First-principles data

formula, symmetry, case, functional, remark, result
BaAuF6, P-1, -, HSE06, -, maximum absolute local magnetic moment on Au (atomic-sphere integration) 0.41 Bohr magnetons; maximum absolute local magnetic moment on F (atomic-sphere integration) 0.21 Bohr magnetons
CdAsP, I2_12_12_1, -, r²SCAN with spin–orbit coupling, "The undoped crystal's own electrons and holes change the coefficient by 10 μV/K or more up to 10¹⁸ per cm³ at 900 K, and the second set's often at heavier doping and lower temperature too. Those values hang on the gap, and on giving electrons and holes the same relaxation time. r2SCAN usually makes a gap too narrow. HSE06 gives these bands a gap of 1.16 eV", intrinsic conductivity normalised by the relaxation time τ at 600 K 0.0020 ×10¹⁸ per Ω m s; intrinsic conductivity normalised by the relaxation time τ at 900 K 0.057 ×10¹⁸ per Ω m s
Ta6CrRh, I4/mmm, -, r²SCAN, -, ε′(633 nm) -6.7; absorptive part ε2 of the complex permittivity for 633 nm light 25
Sr3CeNp2N6, C2/m, -, r²SCAN, -, energy above the convex hull 3 meV/atom; atomisation energy per atom 5.29 eV atom⁻¹; ρ_calc 7.87 g/cm3; spin-orbit-corrected formation energy per atom -1.395 eV atom⁻¹
InGeTe3, R-3, "fluorine dopant on a tellurium site (FTe), defect formation energy minimized over growth conditions", r²SCAN+rVV10 with HSE06 band edges, -, ΔEf(q = +1) with the Fermi energy at the VBM 0.38 eV; ΔEf(q = -1) with the Fermi energy at the VBM 1.73 eV
Zn3Mn2Ta6O20, P1, -, r²SCAN+U, -, mean atomic volume 11.9 Å³ per atom
MnSi2, P6_422, with the lattice vectors of VSi2, HSE06, doubtful; without LO-TO splitting, highest phonon wavenumber at q = 0 (without LO–TO splitting) 416 cm^-1
Ba3Zr2O7, I4/mmm, "N on O's site, site 8g at 0 0.5 0.1, in the growth that favours it most", r²SCAN with HSE06 band edges, -, ΔEf(q = +3) with the Fermi energy at the VBM -2.56 eV; ΔEf(q = +2) with the Fermi energy at the VBM -1.34 eV; ΔEf(q = 0) with the Fermi energy at the VBM 1.86 eV; ΔEf(q = -1) with the Fermi energy at the VBM 3.81 eV